DFT results

## AgBiNF (P3m1)
rev-vdW-DF2 results
unit-cell volume (4 atoms): 74.75 Å³

## ZrPbO$_{4}$ (I4$_{1}$md, no. 109)
MACE-MPA-0 (machine-learned potential) results
unit-cell volume (Z = 4): 338.1 Å³

## Cs$_{2}$PdPt$_{2}$Se$_{4}$ (Fmmm, no. 69)
r2SCAN meta-GGA results
unit-cell volume (36 atoms): 1074 Å³
volume per atom: 29.84 Å³

## Ti$_{3}$CuAu$_{2}$ (P2$_{1}$/m, no. 11)
r2SCAN meta-GGA results
unit-cell volume: 191.6 Å³
number of formula units Z: 2

## RbAu (Pm$\bar{3}$m, no. 221)
revPBE results
unit-cell volume (Z = 1): 72.96 Å³
volume per atom: 36.48 Å³

## anti-ReO3 Cu$_{3}$N
HSE06 hybrid DFT results
unit-cell volume: 55.66 Å³
number of atoms in the cell: 4

## Zn$_{2}$SnGeN$_{4}$ (Pc, no. 7)
PET-OMAD-S+D3(BJ) (machine-learned potential) results
unit-cell volume (16 atoms): 193.5 Å³

## Cs$_{3}$As (P6$_{3}$cm, no. 185)
PBE+D3 results
unit-cell volume: 1124 Å³
number of atoms in the cell: 24
volume per atom: 46.82 Å³